{"compound": "O7P2W", "space_group": "Pa-3", "method": "r2SCAN+U", "E_form [eV atom⁻¹]": -2.3}
{"compound": "HfLi2P2", "space_group": "P-3m1", "method": "r2SCAN+rVV10", "E_form [eV atom⁻¹]": -1.1}
{"compound": "magnesium fluorozirconate", "space_group": "C2/m", "method": "SevenNet-0 (machine-learned potential)", "remark": "doubtful", "E_form [eV atom⁻¹]": -3.6}
{"compound": "Ge3Hf4Mo", "space_group": "I4/mcm", "method": "GGA-PBEsol", "E_form [eV atom⁻¹]": -0.7}
{"compound": "Na7O26Ti13", "space_group": "P-1", "method": "r²SCAN", "E_form [eV atom⁻¹]": -3.0}
{"compound": "AlC2Hf4Sn", "space_group": "P-6m2", "method": "SCAN+rVV10", "remark": "doubtful: it includes the strain energy of another functional's geometry", "E_form [eV atom⁻¹]": -0.8}
{"compound": "Ag2Br4Co", "space_group": "I-42m", "method": "r2SCAN+U+rVV10", "E_form [eV atom⁻¹]": -0.5}
{"compound": "Ta2Ni3Pt2", "space_group": "C2/m", "method": "r²SCAN", "E_form [eV atom⁻¹]": -0.5}
{"compound": "Ge2SSeY4", "space_group": "P2/m", "method": "r²SCAN", "E_form [eV atom⁻¹]": -1.7}
{"compound": "CuRhZr2", "space_group": "P21/m", "method": "r²SCAN", "E_form [eV atom⁻¹]": -0.5}
{"compound": "Cr2MoO8Pa", "space_group": "C2", "method": "r2SCAN+U", "E_form [eV atom⁻¹]": -2.6}
{"compound": "Ag2GeMgSr", "space_group": "Imm2", "method": "r²SCAN", "E_form [eV atom⁻¹]": -0.3}
{"compound": "barium monoferrite", "space_group": "R-3m", "method": "r²SCAN", "E_form [eV atom⁻¹]": -2.0}
{"compound": "RuSnZn", "space_group": "I4/mmm", "method": "r²SCAN", "E_form [eV atom⁻¹]": -0.1}
{"compound": "CoFe5Si2", "space_group": "P-4m2", "method": "r²SCAN", "remark": "doubtful", "E_form [eV atom⁻¹]": -0.3}
{"compound": "Sc2TeSe", "space_group": "P-6m2", "method": "PET-OMat-S (machine-learned potential)", "E_form [eV atom⁻¹]": -1.4}
{"compound": "Cs2ZrCl4Br2", "space_group": "C2/m", "method": "HSE", "E_form [eV atom⁻¹]": -2.1}
{"compound": "Mg2AlTaO6", "space_group": "R3", "method": "HSE", "E_form [eV atom⁻¹]": -3.0}
{"compound": "Al5CrRh", "space_group": "P4/mmm", "method": "r²SCAN", "E_form [eV atom⁻¹]": -0.4}
{"compound": "AsCoPd", "space_group": "F-43m", "method": "PET-OMat-S (machine-learned potential)", "E_form [eV atom⁻¹]": -0.1}
{"compound": "As4La5Sb", "space_group": "Immm", "method": "TPSS", "remark": "doubtful: it includes the strain energy of another functional's geometry", "E_form [eV atom⁻¹]": -1.5}
{"compound": "CrLa2Si2", "space_group": "C2/m", "method": "r²SCAN", "E_form [eV atom⁻¹]": -0.6}
{"compound": "Ga2NiY8", "space_group": "C2/m", "method": "r²SCAN", "E_form [eV atom⁻¹]": -0.3}
{"compound": "SSeSi", "space_group": "I212121", "method": "r²SCAN", "E_form [eV atom⁻¹]": -0.6}
{"compound": "MgPrPt", "space_group": "P-62m", "method": "r²SCAN", "E_form [eV atom⁻¹]": -0.9}
{"compound": "ZnIr2Te4", "space_group": "Fd-3m", "method": "r2SCAN+rVV10", "E_form [eV atom⁻¹]": -0.3}
{"compound": "Cd4Se5Sn", "space_group": "I4/mmm", "method": "GGA-PBEsol", "E_form [eV atom⁻¹]": -0.5}
{"compound": "CoP2V", "space_group": "P-3m1", "system": "no spin", "method": "r²SCAN", "E_form [eV atom⁻¹]": -0.7}
{"compound": "thio-LISICON Li4GeS4", "method": "r²SCAN", "E_form [eV atom⁻¹]": -1.2}
{"compound": "ScInN2", "space_group": "C2/m", "method": "MACE-MPA-0 (machine-learned potential)", "E_form [eV atom⁻¹]": -0.8}
{"compound": "Nb5O12TaZr2", "space_group": "P1", "method": "GGA-PBEsol", "E_form [eV atom⁻¹]": -2.7}
{"compound": "orthorhombic perovskite neodymium scandium oxide", "method": "LDA", "E_form [eV atom⁻¹]": -3.8}